We ran r²SCAN on Ba3Zn4Al4 [I-43m, no. 217] and found that its enthalpy of formation is -0.23 eV atom⁻¹.